First-principles data

Sc₅P₄S [I4/mmm, no. 139] (at 3 GPa) was studied in HISS, where its volume equals 17.9 Å³ per atom.
Rb2CeUS4 [P2/m] was studied in r²SCAN+rVV10, where its volume equals 29.1 Å³ per atom.